{"formula": "K2Zr(NH2)6", "sg": "R-3c", "xc": "DFT-r2SCAN", "mean K Bader volume [Å^3]": 19.6, "mean Zr Bader volume [Å^3]": 10.8, "mean N Bader volume [Å^3]": 17.3, "mean H Bader volume [Å^3]": 3.8}
{"formula": "Rh2PtCu", "sg": "No. 160", "xc": "DFT-r2SCAN", "maximum ρλ over the transport axes [×10⁻¹⁶ Ω m²]": 7.77}